YCoNi intermetallic (space group No. 74) by r²SCAN -> conventional cell volume 184.0 Å³, number of formula units Z 4, volume per atom 15.33 Å³
VMoCl6 (space group Fdd2) by r2SCAN+U+rVV10 -> conventional cell volume 1527 Å³, number of formula units Z 8, volume per atom 23.86 Å³